## Rh2TiZr (P4/mmm, no. 123)
DFT-r2SCAN results
occupation n_4d per Zr atom: 3.0
centre of gravity of the occupied Zr 4d states with respect to the Fermi energy: -2.21 eV
occupation n_3d per Ti atom: 2.7
centre of gravity of the occupied Ti 3d states with respect to the Fermi energy: -2.84 eV
occupation n_4d per Rh atom: 8.3
centre of gravity of the occupied Rh 4d states with respect to the Fermi energy: -3.18 eV

## Ba3Zn2Ga9 (Immm)
DFT-r2SCAN results
occupation n_4p per Ga atom: 2.4
centre of gravity of the occupied Ga 4p states with respect to the Fermi energy: -2.84 eV

## La3PdAu3 (Imm2)
DFT-r2SCAN results
occupation n_5d per La atom: 2.1
centre of gravity of the occupied La 5d states with respect to the Fermi energy: -2.40 eV
occupation n_4f per La atom: 0.2
centre of gravity of the occupied La 4f states with respect to the Fermi energy: -2.38 eV
occupation n_4d per Pd atom: 9.3
centre of gravity of the occupied Pd 4d states with respect to the Fermi energy: -3.07 eV

## Al2NiV (P4/mmm, no. 123)
DFT-r2SCAN results
occupation n_3d per V atom: 4.1
centre of gravity of the occupied V 3d states with respect to the Fermi energy: -1.55 eV
occupation n_3d per Ni atom: 8.9
centre of gravity of the occupied Ni 3d states with respect to the Fermi energy: -1.76 eV
occupation n_3p per Al atom: 2.3
centre of gravity of the occupied Al 3p states with respect to the Fermi energy: -3.62 eV

## ZnPdMg2 (Cmcm, no. 63)
DFT-r2SCAN results
occupation n_4d per Pd atom: 9.7
centre of gravity of the occupied Pd 4d states with respect to the Fermi energy: -3.30 eV
occupation n_3d per Zn atom: 10
centre of gravity of the occupied Zn 3d states with respect to the Fermi energy: -7.50 eV

## Ti6Ir2In (C2/m)
DFT-r2SCAN results
occupation n_5p per In atom: 2.7
centre of gravity of the occupied In 5p states with respect to the Fermi energy: -2.95 eV

## Ga3Pt8Ge (Pm, no. 6)
DFT-r2SCAN results
occupation n_5d per Pt atom: 9.0
centre of gravity of the occupied Pt 5d states with respect to the Fermi energy: -3.49 eV
occupation n_4s per Ga atom: 1.1
centre of gravity of the occupied Ga 4s states with respect to the Fermi energy: -7.84 eV
occupation n_4p per Ga atom: 2.2
centre of gravity of the occupied Ga 4p states with respect to the Fermi energy: -4.76 eV

## La2Au2Al3 (C2/m)
DFT-r2SCAN results
occupation n_3p per Al atom: 2.2
centre of gravity of the occupied Al 3p states with respect to the Fermi energy: -2.78 eV

## Ag3PtLa2 (Pmm2, no. 25)
DFT-r2SCAN results
occupation n_4d per Ag atom: 9.8
centre of gravity of the occupied Ag 4d states with respect to the Fermi energy: -5.10 eV

## tin(II) thiocyanate (P-1, no. 2)
r²SCAN+rVV10 results
occupation n_2p per N atom: 3.7
VBM-referenced center of mass of the occupied N 2p partial DOS: -4.34 eV
occupation n_3p per S atom: 4.2
VBM-referenced center of mass of the occupied S 3p partial DOS: -2.85 eV

## Sr2AgIn6 (C2/m)
DFT-r2SCAN results
occupation n_4d per Ag atom: 9.8
centre of gravity of the occupied Ag 4d states with respect to the Fermi energy: -5.16 eV
occupation n_5s per In atom: 1.3
centre of gravity of the occupied In 5s states with respect to the Fermi energy: -5.22 eV
occupation n_5p per In atom: 2.2
centre of gravity of the occupied In 5p states with respect to the Fermi energy: -2.72 eV

## NiCd2TeO6 (P21/c, no. 14)
r²SCAN+U results
occupation n_5p per Te atom: 1.2
VBM-referenced center of mass of the occupied Te 5p partial DOS: -5.51 eV
occupation n_2p per O atom: 5.2
VBM-referenced center of mass of the occupied O 2p partial DOS: -2.56 eV

## Yb3Co2H12 (P-3m1)
DFT-r2SCAN results
occupation n_1s per H atom: 1.1
centre of gravity of the occupied H 1s states with respect to the Fermi energy: -5.44 eV

## Al2IrCr2B2 (Cmmm, no. 65)
DFT-r2SCAN results
occupation n_3d per Cr atom: 5.3
centre of gravity of the occupied Cr 3d states with respect to the Fermi energy: -2.41 eV
occupation n_5d per Ir atom: 8.2
centre of gravity of the occupied Ir 5d states with respect to the Fermi energy: -3.87 eV
occupation n_3p per Al atom: 2.1
centre of gravity of the occupied Al 3p states with respect to the Fermi energy: -4.97 eV

## GdFe(CN)6·4H2O (Cmcm, no. 63)
r²SCAN+rVV10 results
occupation n_5d per Gd atom: 1.3
VBM-referenced center of mass of the occupied Gd 5d partial DOS: -4.08 eV
occupation n_4f per Gd atom: 7.0
VBM-referenced center of mass of the occupied Gd 4f partial DOS: -2.90 eV
occupation n_3d per Fe atom: 6.6
VBM-referenced center of mass of the occupied Fe 3d partial DOS: -2.32 eV

## InZrSc2N (P4/mmm, no. 123)
DFT-r2SCAN results
occupation n_5p per In atom: 2.7
centre of gravity of the occupied In 5p states with respect to the Fermi energy: -2.38 eV
occupation n_2p per N atom: 4.2
centre of gravity of the occupied N 2p states with respect to the Fermi energy: -4.79 eV

## Ni8AlGe2 (Immm)
DFT-r2SCAN results
occupation n_3d per Ni atom: 8.9
centre of gravity of the occupied Ni 3d states with respect to the Fermi energy: -1.90 eV
occupation n_3p per Al atom: 2.5
centre of gravity of the occupied Al 3p states with respect to the Fermi energy: -4.04 eV
occupation n_4s per Ge atom: 1.5
centre of gravity of the occupied Ge 4s states with respect to the Fermi energy: -9.95 eV

## C31H16BF13N2 (P1, no. 1)
r²SCAN+rVV10 results
occupation n_2p per N atom: 3.5
VBM-referenced center of mass of the occupied N 2p partial DOS: -5.55 eV
occupation n_2p per F atom: 5.1
VBM-referenced center of mass of the occupied F 2p partial DOS: -6.39 eV

## CsCuHg2Cl8 (P-1)
r²SCAN+rVV10 results
occupation n_5p per Cs atom: 6.0
VBM-referenced center of mass of the occupied Cs 5p partial DOS: -6.29 eV
occupation n_3d per Cu atom: 9.2
VBM-referenced center of mass of the occupied Cu 3d partial DOS: -2.93 eV
occupation n_5d per Hg atom: 9.9
VBM-referenced center of mass of the occupied Hg 5d partial DOS: -5.72 eV

## hemimorphite (Zn4Si2O7(OH)2·H2O)
DFT-r2SCAN results
occupation n_3d per Zn atom: 9.9
VBM-referenced center of mass of the occupied Zn 3d partial DOS: -3.73 eV
occupation n_1s per H atom: 0.3
VBM-referenced center of mass of the occupied H 1s partial DOS: -6.04 eV
occupation n_3p per Si atom: 0.9
VBM-referenced center of mass of the occupied Si 3p partial DOS: -4.32 eV

## Pd3ZnIn3 (R-3m)
DFT-r2SCAN results
occupation n_4d per Pd atom: 9.4
centre of gravity of the occupied Pd 4d states with respect to the Fermi energy: -3.46 eV
occupation n_3d per Zn atom: 10
centre of gravity of the occupied Zn 3d states with respect to the Fermi energy: -7.51 eV
occupation n_5s per In atom: 1.1
centre of gravity of the occupied In 5s states with respect to the Fermi energy: -6.41 eV

## CoPtNpO6 (P-31c)
r²SCAN+U results
occupation n_3d per Co atom: 7.1
VBM-referenced center of mass of the occupied Co 3d partial DOS: -2.92 eV
occupation n_5d per Pt atom: 7.6
VBM-referenced center of mass of the occupied Pt 5d partial DOS: -4.34 eV
occupation n_6d per Np atom: 1.6
VBM-referenced center of mass of the occupied Np 6d partial DOS: -4.72 eV

## Ti3MgEu4O12 (P-1, no. 2)
DFT-r2SCAN results
occupation n_5d per Eu atom: 1.0
centre of gravity of the occupied Eu 5d states with respect to the Fermi energy: -4.69 eV
occupation n_4f per Eu atom: 6.5
centre of gravity of the occupied Eu 4f states with respect to the Fermi energy: -0.72 eV
occupation n_3d per Ti atom: 1.9
centre of gravity of the occupied Ti 3d states with respect to the Fermi energy: -5.30 eV

## RhMg2Ca6 (Fm-3m, no. 225)
DFT-r2SCAN results
occupation n_4d per Rh atom: 9.2
centre of gravity of the occupied Rh 4d states with respect to the Fermi energy: -2.25 eV

## PdRhBa2Ge (P4/nmm, no. 129)
DFT-r2SCAN results
occupation n_5p per Ba atom: 6.0
centre of gravity of the occupied Ba 5p states with respect to the Fermi energy: -13.95 eV
occupation n_4d per Rh atom: 8.4
centre of gravity of the occupied Rh 4d states with respect to the Fermi energy: -2.89 eV
occupation n_4d per Pd atom: 9.7
centre of gravity of the occupied Pd 4d states with respect to the Fermi energy: -2.81 eV

## InAu6Cu2 (C2/m, no. 12)
DFT-r2SCAN results
occupation n_5p per In atom: 2.5
centre of gravity of the occupied In 5p states with respect to the Fermi energy: -4.22 eV

## PtYGe2 (Cmcm, no. 63)
DFT-r2SCAN results
occupation n_4d per Y atom: 2.0
centre of gravity of the occupied Y 4d states with respect to the Fermi energy: -2.79 eV
occupation n_5d per Pt atom: 8.9
centre of gravity of the occupied Pt 5d states with respect to the Fermi energy: -4.36 eV
occupation n_4s per Ge atom: 1.4
centre of gravity of the occupied Ge 4s states with respect to the Fermi energy: -9.25 eV

## Ga2CoTa3C (Fd-3m, no. 227)
DFT-r2SCAN results
occupation n_4p per Ga atom: 2.5
centre of gravity of the occupied Ga 4p states with respect to the Fermi energy: -3.90 eV
occupation n_2p per C atom: 3.3
centre of gravity of the occupied C 2p states with respect to the Fermi energy: -5.01 eV

## CaGa4S7 (Pmn21)
DFT-r2SCAN results
occupation n_4s per Ga atom: 1.0
VBM-referenced center of mass of the occupied Ga 4s partial DOS: -7.19 eV
occupation n_4p per Ga atom: 1.7
occupation n_3p per S atom: 4.7
VBM-referenced center of mass of the occupied S 3p partial DOS: -1.92 eV

## Nb5W5Mo2 (C2/m)
DFT-r2SCAN results
occupation n_4d per Nb atom: 4.2
centre of gravity of the occupied Nb 4d states with respect to the Fermi energy: -2.17 eV
occupation n_5d per W atom: 4.9
centre of gravity of the occupied W 5d states with respect to the Fermi energy: -2.35 eV
occupation n_4d per Mo atom: 5.2
centre of gravity of the occupied Mo 4d states with respect to the Fermi energy: -2.30 eV

## K2Nd2IrO7 (R-3c)
DFT-r2SCAN results
occupation n_2p per O atom: 4.9
VBM-referenced center of mass of the occupied O 2p partial DOS: -2.17 eV

## In5ZnSe8 (F-43m, no. 216)
r²SCAN+rVV10 results
occupation n_3d per Zn atom: 10
centre of gravity of the occupied Zn 3d states with respect to the Fermi energy: -8.23 eV
occupation n_5s per In atom: 1.1
centre of gravity of the occupied In 5s states with respect to the Fermi energy: -7.06 eV
occupation n_5p per In atom: 1.6
occupation n_4p per Se atom: 4.6